Simulation summary

wurtzite HgTe (P63mc) | PET-OMAD-S (machine-learned potential) | volume of the conventional unit cell 138.5 Å³ | number of atoms in the cell 4
KAu5 (P6/mmm) | MACE-MPA-0 (machine-learned potential) | volume of the conventional unit cell 133.8 Å³ | number of formula units Z 1 | volume per atom 22.29 Å³
ordered In0.5Al0.5P0.75As0.25 (P-4m2, tetragonal) | r2SCAN meta-GGA | volume of the conventional unit cell (8 atoms) 188.7 Å³
ordered Sn0.25Si0.25Ge0.5 (C2/m, monoclinic) | DFT-LDA | volume of the conventional unit cell (16 atoms) 379.5 Å³